| formula | space group | case | functional | remark | result |
|---|---|---|---|---|---|
| YSi3N5 | P212121 | Zr replacing Y | r2SCAN with HSE06 band edges | - | (0/+) CTL above the VBM 3.38 eV; (0/+) CTL below the CBM 1.77 eV; (−/0) CTL above the VBM 4.19 eV; (−/0) CTL below the CBM 0.95 eV; (2−/−) CTL above the VBM 4.47 eV; (2−/−) CTL below the CBM 0.68 eV |
| orthorhombic barium digermanide | - | N replacing Ge, Wyckoff site 4c, atomic coordinates 0.2, 0.25, 0.46 | DFT-HSE06 | - | (−/+) CTL above the VBM 0.86 eV; (−/+) CTL below the CBM 0.13 eV |
| Ca2Ge7O16 | P-4b2 | Ge self-interstitial | r2SCAN with HSE06 band edges | further charges may be stable | (2+/4+) CTL above the VBM 1.89 eV; (2+/4+) CTL below the CBM 3.17 eV; (0/2+) CTL above the VBM 3.68 eV; (0/2+) CTL below the CBM 1.38 eV |
| TlBiS2 | R-3m | interstitial H | DFT-HSE06 | - | (0/+) CTL above the VBM 0.83 eV; (0/+) CTL below the CBM 0.00 eV |
| InSe3 | P1 | As replacing Se, site 1a: 0.98 0.73 0.35 | DD-RSH-CAM | further charges may be stable | (−/0) CTL above the VBM 0.51 eV; (−/0) CTL below the CBM 1.08 eV |
| Mo4BiCs5O16 | C2/c | O vacancy, 8f site at (0.0, 0.08, 0.58) | DFT-HSE06 | further charges may be stable | (+/2+) CTL above the VBM 2.98 eV; (+/2+) CTL below the CBM 1.89 eV; (0/+) CTL above the VBM 3.59 eV; (0/+) CTL below the CBM 1.28 eV |
| cubic Sc2O3 | Ia-3 | F on O's site next to a vacancy of Sc | DFT-r2SCAN | the host may rearrange around F_O–v_Sc(+2); the host may rearrange around F_O–v_Sc(+1) | (+/2+) CTL above the VBM -0.02 eV |
| scrutinyite-type stannic oxide | - | O self-interstitial | DD-RSH-CAM | - | (2+/3+) CTL above the VBM 0.19 eV; (2+/3+) CTL below the CBM 4.13 eV; (+/2+) CTL above the VBM 2.16 eV; (+/2+) CTL below the CBM 2.16 eV; (0/+) CTL above the VBM 2.26 eV; (0/+) CTL below the CBM 2.05 eV |
| CdAsP | I212121 | P vacancy | DFT-HSE06 | - | (0/+) CTL above the VBM 1.13 eV; (0/+) CTL below the CBM 0.01 eV |
| In2GeSe | I-42d | Se on Ge's site | DFT-HSE06 | further charges may be stable | (+/2+) CTL above the VBM 0.48 eV; (+/2+) CTL below the CBM 0.01 eV; (0/+) CTL above the VBM 0.49 eV; (0/+) CTL below the CBM 0.00 eV |
| SnTe | Pnma | Li on Sn's site | DD-RSH-CAM | - | (−/0) CTL above the VBM 0.00 eV; (−/0) CTL below the CBM 0.35 eV |
| perovskite calcium zirconium sulfide | - | F replacing S, Wyckoff site 4c, atomic coordinates 0.46, 0.25, 0.63 | r2SCAN with HSE06 band edges | - | (0/+) CTL above the VBM 2.02 eV; (0/+) CTL below the CBM 0.00 eV |
| SrZrO3 | Pnma | O vacancy, site 4c at 0.48 0.25 0.57 | DD-RSH-CAM | further charges may be stable | (+/2+) CTL above the VBM 4.37 eV; (+/2+) CTL below the CBM 2.22 eV; (0/+) CTL above the VBM 5.32 eV; (0/+) CTL below the CBM 1.27 eV |
| CdAg2SiTe2Se2 | C2 | Se vacancy | DD-RSH-CAM | - | (0/2+) CTL above the VBM 0.20 eV; (0/2+) CTL below the CBM 1.40 eV; (−/0) CTL above the VBM 1.40 eV; (−/0) CTL below the CBM 0.20 eV |
| wurtzite GaN | P63mc | W on Ga's site | r2SCAN with HSE06 band edges | further charges may be stable | (2+/3+) CTL above the VBM 1.50 eV; (2+/3+) CTL below the CBM 1.70 eV |
| BaCa(CO3)2 (barium calcium carbonate) | P21/m | O vacancy, 4f site at (0.35, 0.54, 0.11) | r2SCAN with HSE06 band edges | - | (2−/−) CTL above the VBM 6.18 eV; (2−/−) CTL below the CBM 0.54 eV |
| spinel ZnGa2O4 | Fd-3m | O vacancy | r2SCAN with HSE06 band edges | further charges may be stable | (0/2+) CTL above the VBM 3.02 eV; (0/2+) CTL below the CBM 1.38 eV |
| zircon (ZrSiO4) | - | Al replacing Si complexed with P replacing Si | DFT-HSE06 | - | (0/+) CTL above the VBM 0.39 eV; (0/+) CTL below the CBM 6.06 eV; (2−/0) CTL above the VBM 5.82 eV; (2−/0) CTL below the CBM 0.63 eV |
| amorphous Si4O5N2 | - | O vacancy, mean over sites | DFT-HSE06 | this method failed its lab check in oxides; a learned potential made the glass; HSE06 spreads holes too much in silica | (2−/−) CTL above the VBM 4.18 eV; (2−/−) CTL below the CBM 1.27 eV; (0/2+) CTL above the VBM 0.72 eV; (0/2+) CTL below the CBM 4.73 eV; (2−/0) CTL above the VBM 4.47 eV; (2−/0) CTL below the CBM 0.99 eV |
| Ba2TiOF6 | Cc | interstitial H | r2SCAN with HSE06 band edges | further charges may be stable | (0/+) CTL above the VBM 4.00 eV; (0/+) CTL below the CBM 1.86 eV |
| Tb3ONSe2 | C2/m | As replacing Se, 4i site at (0.37, 0, 0.53) | DD-RSH-CAM | 4f levels left out | (+/2+) CTL above the VBM 0.31 eV; (+/2+) CTL below the CBM 2.98 eV; (0/+) CTL above the VBM 1.46 eV; (0/+) CTL below the CBM 1.82 eV; (−/0) CTL above the VBM 1.51 eV; (−/0) CTL below the CBM 1.78 eV |
| Ca6K2Si4O15 | P2/c | O self-interstitial | DFT-HSE06 | further charges may be stable | (0/2+) CTL above the VBM 0.83 eV; (0/2+) CTL below the CBM 5.83 eV; (2−/0) CTL above the VBM 2.80 eV; (2−/0) CTL below the CBM 3.85 eV |
| scheelite-type strontium chromate(VI) | - | O vacancy | r2SCAN with HSE06 band edges | further charges may be stable | (+/2+) CTL above the VBM 2.21 eV; (+/2+) CTL below the CBM 1.64 eV |
| AlF3 (aluminum trifluoride) | Pm-3m | F vacancy | DD-RSH-CAM | The perfect crystal gains by a distortion that a defect or a carrier set off in another calculation, so it is probably unstable at 0 K, and these numbers are for the undistorted form | (0/+) CTL above the VBM 10.82 eV; (0/+) CTL below the CBM 4.49 eV; (−/0) CTL above the VBM 11.32 eV; (−/0) CTL below the CBM 4.00 eV |
| Cu2O | Pn-3m | Mg on Cu's site next to Mg on Cu's site | DFT-HSE06 | the host may rearrange around Mg_Cu–Mg_Cu(0) | (0/2+) CTL above the VBM 0.71 eV; (0/2+) CTL below the CBM 1.32 eV |
| Cu3Ag3P2S8 | P1 | Mg replacing Cu, site 1a: 0.49 0.84 0.25 | DFT-HSE06 | further charges may be stable | (−/+) CTL above the VBM 2.17 eV; (−/+) CTL below the CBM 0.16 eV |
| α-vanadia | Pmmn | C replacing O, site 2a: 0.25 0.25 0.01 | DD-RSH-CAM | further charges may be stable | (3+/4+) CTL above the VBM 1.37 eV; (3+/4+) CTL below the CBM 3.11 eV; (+/3+) CTL above the VBM 3.81 eV; (+/3+) CTL below the CBM 0.67 eV |
| chalcopyrite CdSiAs2 | I-42d | Cd on As's site | r2SCAN with HSE06 band edges | - | (0/+) CTL above the VBM 0.91 eV; (0/+) CTL below the CBM 0.52 eV; (−/0) CTL above the VBM 1.08 eV; (−/0) CTL below the CBM 0.35 eV |
| SrLi2GeS4 | I-42m | Li-on-Ge antisite | r2SCAN with HSE06 band edges | - | (3−/−) CTL above the VBM 2.24 eV; (3−/−) CTL below the CBM 1.00 eV |
| PaRbS3 | Pm-3m | W replacing Pa | r2SCAN+rVV10 with HSE06 band edges | - | (0/+) CTL above the VBM 0.77 eV; (0/+) CTL below the CBM 1.35 eV; (−/0) CTL above the VBM 0.90 eV; (−/0) CTL below the CBM 1.23 eV; (2−/−) CTL above the VBM 1.12 eV; (2−/−) CTL below the CBM 1.00 eV |
| BaHgSe2 | Pmc21 | F on Se's site, site 2b at 0.5 0.02 0.28 | DFT-HSE06 | - | (−/+) CTL above the VBM 1.18 eV; (−/+) CTL below the CBM 0.38 eV |
| Zr2Ba3O7 | I4/mmm | interstitial H atom | DD-RSH-CAM | - | (−/+) CTL above the VBM 4.24 eV; (−/+) CTL below the CBM 1.69 eV |